Computed values

## InHfPSe6 [P1]
r2SCAN+rVV10 results
average volume per atom: 25.8 A^3/atom

## CaAgCu₂F₈ [I4̄]
r2SCAN shifted to the HSE06 gap results
refractive index extrapolated to infinite wavelength: 1.78
high-frequency relative permittivity: 3.19
n(589 nm): 1.98
optical birefringence (λ → ∞): 0.306
birefringence at 589 nm: 0.388
direct absorption onset at α = 1 μm⁻¹: 2.39 eV

## TaFe2 [P63/mmc], (10-10) surface, ending in half a plane of Fe over 2 Fe and Ta2Fe
DFT-r2SCAN results
displacement of surface iron atoms away from the middle of the slab: -0.16 Å

## orthorhombic CoAsS(010) on cubic Ge(100)
r2SCAN+rVV10 with HSE06 band edges results
valence band offset of the film with respect to the substrate: -0.841 eV
conduction band offset of the film with respect to the substrate: 0.272 eV